First-principles data

Calculations on chlorine at the iodine position (Cl$_\text{I}$) (6-fold site) in AgHgSI (Pmma, no. 51) (sublattice concentration 1/8) with r2SCAN yield a calculated maximum gap around the Fermi energy of 1.601 eV and a calculated E$_{LUMO}$ − E$_{HOMO}$ of 1.601 eV.